formula; theory; remark; result
film of Pm-3m PrMg(110) on P2_13 RhSi(110); r2SCAN+rVV10; -; "work of separation 2.80 J/m^2; minimum interfacial distance 2.70 Å; contact potential -1.78 eV"
Im-3m W(110) on F-43m BN(110); r2SCAN+rVV10; this method failed a lab check: work of separation; work of separation 3.36 J/m^2